Be2 Cd1 Se3 (Cmc21, no. 36) by r²SCAN+rVV10 => computed smallest direct gap 2.96 eV
Cs3LaSm2S6 (C2/m) by r²SCAN+rVV10 => hole eff. mass (b direction) 0.92 m_0, a-axis hole mass mh,a 0.92 m_0, mh* (⊥ ab plane) 3.9 m_0
Au2 Ta3 W3 (R32, no. 155), 1/1 superlattice by HISS => atomic volume 16.7 Å³/atom
Al1 P1 S2 Se1 (C2/m, no. 12) by PBEsol+D3 (remark: doubtful: it includes the strain energy of another functional's geometry) => heat of formation -0.52 eV/atom
Pt2 S3 Se1, neutral missing S atom (site 1 of 3) in a sheet, 36-atom cell, chemical potentials of the pure elements by optPBE-vdW (remark: doubtful: it includes the strain energy of another functional's geometry) => defect formation energy 1.77 eV
Ag2 Al4 Au9 (P-3m1, no. 164) by r2SCAN => heat of formation -0.20 eV/atom
iridium diphosphide (IrP2) (P21/c, no. 14) by r²SCAN + spin-orbit coupling (remark: The undoped crystal's own electrons and holes change the coefficient by 10 μV/K or more up to 10¹⁹ per cm³ at 900 K, and the second set's often at heavier doping and lower temperature too. Those values hang on the gap, and on giving electrons and holes the same relaxation time. r2SCAN usually makes a gap too narrow. HSE06 gives these bands a gap of 1.17 eV) => intrinsic thermopower along the most conductive direction at 600 K 481 uV/K, intrinsic thermopower along the most conductive direction at 900 K 262 uV/K, intrinsic Seebeck coefficient along the second most conductive axis at 600 K 463 uV/K, intrinsic Seebeck coefficient along the second most conductive axis at 900 K 3 uV/K, intrinsic Seebeck coefficient along the least conductive principal axis at 600 K -208 uV/K, intrinsic Seebeck coefficient along the least conductive principal axis at 900 K 342 uV/K
Ag1 Ir4 Y5 (P4/mmm, no. 123) by r2SCAN => absorption cross section per unit volume of a small sphere in water from 400 to 700 nm 26 μm²/μm³, absorption cross section per unit volume of a small sphere in water from 700 to 1350 nm 4.1 μm²/μm³
Cl1 I8 Pa2 (C2/m, no. 12) by r²SCAN+rVV10 => E above hull 72 meV atom⁻¹, cohesive energy Ec 3.56 eV/atom, D_calc 4.61 g/cm^3, formation energy per atom including spin-orbit coupling -1.140 eV/atom
TiP-type HfAs, p-type carriers by HSE06 + spin-orbit coupling => thermopower S with 1e+18 carriers/cm³ at 900 K -29 uV/K, thermopower S with 1e+19 carriers/cm³ at 900 K -29 uV/K, thermopower S with 1e+20 carriers/cm³ at 900 K -27 uV/K, thermopower S with 1e+21 carriers/cm³ at 900 K 1 uV/K
Br2 Ca2 Cu1 O2 (I4/mmm, no. 139) by r2SCAN => antiferromagnetic transition temperature 233 K, magnetic transition temperature from mean-field theory (MFT) 455 K, Weiss temperature -260 K, spin-wave bandwidth 512 meV, highest magnon speed 160 km/s
Nb2 O13 Se4 (Pc, no. 7), H interstitial by r²SCAN with HSE06 band edges => charge-state transition level (+/−) referenced to the VBM 2.86 eV, charge-state transition level (+/−) under the CBM 0.85 eV
Cd1 Ge1 Sr1 (Pnma, no. 62) by r2SCAN => shear modulus μ 30 GPa, Young's modulus of elasticity 75 GPa
Sr2Ni4Ga3Sn (P-4m2) by r2SCAN => ε2^inter(3 eV) 7.6, ε2^inter(5 eV) 5.2
Sc3Ir2In4 (P-6) by r2SCAN => density of states at the Fermi level 0.41 per eV per atom
Be2 H8 Li1 Np1 (P-3m1, no. 164) by r2SCAN => Js 0.40 T
rutile SnO2 (P42/mnm) by AM05 => conduction-band effective mass 0.18 m_0 [lab value: electron mass 0.24 m_e (rutile)]
Ag1 As1 In2 S2 (I-4m2, no. 119) by r²SCAN+rVV10 => net magnetization 0.00 μB per atom
Ta(110)–MgTiO3(0001) (ilmenite type) interface by r²SCAN+rVV10 with HSE06 band edges => Schottky barrier to the conduction band 0.482 eV
Ba2Cd(OH)6 (P21/c) by r²SCAN shifted to the HSE06 gap => photon energy hν at the 1 per micron onset of direct absorption 5.61 eV, computed offset of the absorption onset above the band gap 0.71 eV, photon energy hν at the 10 per micron onset of direct absorption 6.37 eV, direct-transition absorption coefficient α(589 nm) 0.00 per μm, theoretical maximum power conversion efficiency of a 0.5 μm thick solar cell from direct absorption 0.0 %
As2 S3 Sb1 Sc6 (C2/m, no. 12) by r2SCAN => NN Sc–S separation 2.59 Å, NN Sc–As separation 2.69 Å, NN Sc–Sb separation 2.83 Å
Al1 As2 B1 (P-4m2, no. 115) by PBEsol => computed direct band gap 0.406 eV
HfPtAl (P-62m) by the bands' velocities (r²SCAN, with PBEsol's spin-orbit correction) => ωp (r2SCAN + SOC correction, if any) 3.27 eV
Pb2SeS (R-3m), temperature: 900, bands: hse06, doping: 19 by r²SCAN's bands fitted to HSE06's (with spin-orbit coupling) => HSE06+SOC band gap of the bands used (negative for band overlap) 0.24 eV
(100) NaCl-type manganese monotelluride surface, outermost layer MnTe, subsurface MnTe by r²SCAN+rVV10 => unoccupied surface-state position below the conduction band edge 0.26 eV, direction-averaged surface stress (tensile positive) 1.4 N/m
TlAlI4 (P21/c) by r²SCAN+rVV10 => NN Al–I separation 2.55 Å, NN Tl–I separation 3.52 Å
Co1 Ge2 Pd1 (Pmc21, no. 26) by r2SCAN => shear modulus μ 76.0 GPa, Young's modulus of elasticity 193 GPa, Poisson's ratio 0.27, D_calc 8.88 g/cm^3, bulk modulus of elasticity 138 GPa, universal anisotropic index 0.60
C2 Mo1 Y1 (P63/mmc, no. 194), in the ScMoC2 lattice by r2SCAN => computed electronic band gap 0.00 eV
stannite Cu2CdSiTe4, (001) biaxial strain, ε = +1% by PET-OMAD-S (machine-learned potential) (remark: without LO-TO splitting) => highest phonon wavenumber at q = 0 (without LO–TO splitting) 342 cm⁻¹
Al1 As1 Bi1 P1 (Cm, no. 8) by PBEsol => atomic volume 26.8 Å³/atom
devitrite (Na2Ca3Si6O16), missing Ca atom, Wyckoff position 2i (0.47, 0.62, 0.62) by HSE06 => charge-state transition level (2+/0) referenced to the VBM 0.69 eV, charge-state transition level (2+/0) under the CBM 5.40 eV, charge-state transition level (0/2−) referenced to the VBM 1.71 eV, charge-state transition level (0/2−) under the CBM 4.38 eV
Pt5PdS12 (C2/m) by r²SCAN+D3(BJ) => a 6.120 Å, b-axis lattice constant 10.60 Å, lattice parameter c 10.79 Å, D_calc 7.087 g/cm^3, average nearest-neighbor distance 2.384 Å, β angle of the conventional unit cell 100.9 degrees